DFT results

r²SCAN+rVV10 gives CsKSe (F-43m) a formation energy of -1.25 eV/atom.
GGA-PBE predicts that TiWTaAl (F-43m) has a volume of 16.4 Å³/atom.
r²SCAN+rVV10 gives Ruddlesden–Popper Cs2SnI2Cl2 (remark: or more) a hole mass in the heaviest direction of 50 mₑ.
GGA-PBE predicts that BaH2B2O5 (Cm) has a density of 3.55 g/cm³, an energy above competing phases of 43 meV/atom and a cohesive energy of 5.63 eV/atom. In the lab, BaH2B2O5 (phase not stated) shows a density of 3.3 g/cm³ (298 K).
r²SCAN gives YOs2C2 (P-3m1) a theoretical band gap of 0.00 eV.
r²SCAN predicts that Zn2BrF3 (P21) has a formation energy of -2.11 eV/atom.
GGA-PBEsol predicts that S_F in B1 lithium fluoride (1 in 16) has a net spin moment of the cell of 0.999 μB and a largest spin moment on one atom of 0.476 μB.
GGA-PBE predicts that FeHfTaO6 (P-421m) has a net magnetic moment of 0.00 μB/atom.
PET-MAD-S 1.6 (machine-learned potential) predicts that Lu (P63/mmc) has a lowest optical phonon at the zone centre (negative if imaginary) of 51.11 cm⁻¹.
HSE gives Fe(OH)F (P-3m1) a theoretical band gap of 0.00 eV.
PBEsol, at 300 K with vibrations predicts that LaOsPO (P4/nmm) has a volume at 300 K with vibrations by PBEsol of 17.11 Å³ per atom.
GGA-PBEsol predicts that CaNi2Ge2 (I4/mmm) has a volume of 16.1 Å³/atom.
GGA-PBEsol predicts that In2BPAs2 (I-4m2) has a shear modulus (Hill average) of 34.28 GPa, a Young's modulus (Hill average) of 89.21 GPa, an elastic constant C11 of 114.3 GPa, an elastic constant C12 of 45.67 GPa, an elastic constant C13 of 56.75 GPa and an elastic constant C33 of 130.7 GPa.
r²SCAN, of the electrons alone predicts that Cs2SrI4 (I4/mmm) has a birefringence of 0.010 and a refractive index of 1.864.
r²SCAN predicts that TiWO2F6 (Amm2) has an electronic permittivity of 3.32.
GGA-PBEsol predicts that SrAl2Si2 (P-3m1) (remark: doubtful) has a resistivity from phonons at 300 K (in the basal plane) of 42.88 μΩ cm, a resistivity from phonons at 300 K (along c) of 111.5 μΩ cm, an electron-phonon coupling constant λ of 0.215 and an electrons' mean free path at 300 K of 13.23 nm.